Q: What does PBEsol+DMFT give for a (100) slab of SrCo<sub>2</sub>Ga<sub>2</sub> (I4/mmm, tetragonal) (8.3 Å thick film)?
A: The γ is 25.885 mJ/(mol K²).

Task: estimate the PBEsol+DMFT result for LaNiGa<sub>5</sub> (P4/mmm, tetragonal).
Answer: γ 6.783 mJ/(mol K²)

Q: What does PBEsol+DMFT give for TiZr<sub>2</sub> (P6/mmm, hexagonal)?
A: The γ is 9.894 mJ/(mol K²).

Q: What does PBEsol+DMFT give for ZrNi2Sn (Fm-3m)?
A: The γ is 5.648 mJ/(mol K²).
As measured, ZrNi2Sn (Fm-3m) has a Sommerfeld coefficient of 8.36 mJ/(mol K²) (Heusler).

Q: What does PBEsol+DMFT give for Ti<sub>3</sub>Au (Pm-3n, cubic) (with the lattice vectors of Zr<sub>3</sub>Au)?
A: The γ is 18.488 mJ/(mol K²).

Task: estimate the PBEsol+DMFT result for the (101) surface of CsRh2As2 (I4/mmm) (3.8 Å film).
Answer: γ 12.720 mJ/(mol K²)

Task: estimate the PBEsol+DMFT result for TiGaB (P-6m2, hexagonal).
Answer: γ 0.879 mJ/(mol K²)

Task: estimate the PBEsol+DMFT result for titanium monoselenide (TiSe) (P6<sub>3</sub>/mmc, hexagonal).
Answer: γ 3.720 mJ/(mol K²)

Q: What does PBEsol+DMFT give for Co<sub>5</sub>Ir (P4/mmm, tetragonal)?
A: The γ is 95.40 mJ/(mol K²).

Task: estimate the PBEsol+DMFT result for CoNi<sub>6</sub>Cu<sub>5</sub> (Immm, orthorhombic).
Answer: γ 155.3 mJ/(mol K²)

Task: estimate the PBEsol+DMFT result for VWB<sub>4</sub> (Pmmm, orthorhombic).
Answer: γ 7.968 mJ/(mol K²)

Task: estimate the PBEsol+DMFT result for molybdenum tetraboride (MoB4) (P6<sub>3</sub>/mmc, hexagonal).
Answer: γ 1.545 mJ/(mol K²)